Calculated properties

Calculations on Rh3As2 [P-4m2] with DFT (r2SCAN) yield a states at the Fermi level of 0.47 per eV per atom.